DFT results

Compound	Space group	Theory	Remark	Result
USiSe	#139	r²SCAN	-	total magnetic moment per formula unit 2.16 Bohr magnetons
MnNiP	#62	optB86b-vdW	other calculations of this phase find no net moment	magnetic moment 1.89 μB/formula unit
Bi2GaZrVO9	P1	r²SCAN+rVV10	-	net moment per formula unit 0.00 μB
Pd₅HgAs	#123	r²SCAN	-	net magnetisation 0.00 μB per formula unit
PdCu₄Al₂	#166	GGA-PBEsol	-	total magnetic moment 0.00 μB per formula unit
Mn₂PCl	#156	GGA-PBEsol	not the ground state	magnetic moment 6.04 μB/formula unit
Sr₁₆Ni₁₅OsO₄₈	#8	r²SCAN+U	-	magnetic moment 0.00 μB/formula unit
MnGaAl₂	#139	HISS	other calculations of this phase find no net moment	total magnetic moment per formula unit 3.71 μB